Calculated properties

| Crystal | Space group | Functional | Result |
|---|---|---|---|
| hexagonal TaRu3 | P63/mmc, #194 | r²SCAN+SOC | volume of the unit cell 116.2 Å³; number of formula units Z 2 |
| tetragonal Sc4AuGa3 | P4/mmm, #123 | PET-MAD-S 1.6 (machine-learned potential) | cell volume (Z = 1) 152.0 Å³ |
| BiOF | P63mc | r²SCAN | unit cell volume 84.60 Å³; number of formula units Z 2; volume per atom 14.10 Å³ |
| triclinic Rb2PuBr4F2 | P-1, #2 | r²SCAN+U | cell volume V 283.7 Å³; number of formula units Z 1 |
| FeOI | P2/c | rVV10 | cell volume V (6 atoms) 123.8 Å³ |
| monoclinic ScIn2Al3N6 | Cm, #8 | PET-OMat-S (machine-learned potential) | volume of the conventional unit cell (24 atoms) 311.0 Å³ |
| rhombohedral AgPbSeF | R-3m, #166 | r²SCAN+rVV10 | unit cell volume (hexagonal axes, 24 atoms) 516.2 Å³ |
| trigonal Cd5HgSe4Te2 | P3m1, #156 | PET-OMat-S (machine-learned potential) | unit cell volume (Z = 1) 385.8 Å³; volume per atom 32.15 Å³ |